Simulation summary

Crystal  Symmetry  Functional  Result
Sc2MnFeGe2  #72  DFT-r2SCAN  C44 66.8 GPa; C55 44.1 GPa; C66 66.8 GPa
NiIn2Te4  #1  r2SCAN+rVV10  C44 21.3 GPa; C55 18.0 GPa; C66 21.1 GPa; C14 0.0 GPa; C15 2.7 GPa; C16 -0.9 GPa
MgSnF4  #36  DFT-r2SCAN  C44 24.5 GPa; C55 25.0 GPa; C66 26.1 GPa
La2Mg4NiRh  #38  DFT-r2SCAN  C44 9.6 GPa; C55 33.7 GPa; C66 49.5 GPa
YZrAl2  #47  DFT-r2SCAN  C44 77.6 GPa; C55 52.4 GPa; C66 81.1 GPa
MgV4O8F4  P1  r2SCAN+U  C45 0.8 GPa; C46 0.7 GPa; C56 11.3 GPa